crystal; space group; theory; mean atomic volume [A^3/atom]
SnCd6Se5Te2; R3m; DFT (r2SCAN); 32